Simulation summary

With WC, we obtain for LiBa2NS (P4/mmm) a density of states within about 0.2 eV of the Fermi level of 0.178 states/eV per atom.
With r2SCAN meta-GGA, we obtain for Mg3B2N4 (P21/m) a density of 2.24 g/cm³, an energy above competing phases of 60 meV/atom and a cohesive energy of 5.14 eV/atom.
Calculations on Ge2SiC (No. 156) with DFT (PBEsol) yield a lowest optical phonon at the zone centre (negative if imaginary) of 47.87 cm⁻¹.
Calculations on a self-trapped hole polaron in ZnP2S6 (No. 15) with r2SCAN meta-GGA yield a trapping energy of 0.12 eV, a level above valence band of 0.72 eV and a distortion energy of 0.60 eV.
With HSE06 hybrid DFT, we obtain for ZrSnO4 (No. 119) a calculated least direct gap of 5.28 eV, a calculated band gap with spin-orbit coupling of 4.95 eV and a calculated least direct gap with spin-orbit coupling of 5.28 eV.
Calculations on Lu3Cu4Si4 (No. 71) with r2SCAN meta-GGA yield a nearest neighbours (Cu–Si) of 2.41 Å, a nearest neighbours (Si–Si) of 2.41 Å, a nearest neighbours (Lu–Si) of 2.86 Å and a nearest neighbours (Lu–Cu) of 2.89 Å.
With PBEsol with spin–orbit coupling, we obtain for YPt5Al2 (I4/mmm) a phonon energy below which half of the resistivity at 77 K lies of 11 meV.
Calculations on Sr2Lu2O5 (No. 123) with HISS+SOC yield a lowest optical phonon at the zone centre (negative if imaginary) of -92.06 cm⁻¹.